Computed values

formula, functional, conduction band discontinuity ΔE_c (positive if higher in β-Al1.5Ga0.5O3) [eV], calculated band gap of β-Al0.25Ga1.75O3 [eV], calculated band gap of β-Al1.5Ga0.5O3 [eV]
"β-Al0.25Ga1.75O3–β-Al1.5Ga0.5O3 heterointerface, coherently strained to (001)-oriented β-Al0.5Ga1.5O3", a dielectric-dependent hybrid with spin–orbit coupling, 1.13, 5.35, 6.75